- Mg4PdPtSi2 (P-6m2): r2SCAN ΔE_hull 21 meV atom⁻¹, cohesive energy (E_coh) 3.80 eV/atom, DOS at the Fermi level 0.25 per eV per atom, γ_band 4.64 mJ/(mol K²), calculated density 5.57 g/cm^3, energy of formation including the spin-orbit interaction -0.548 eV/atom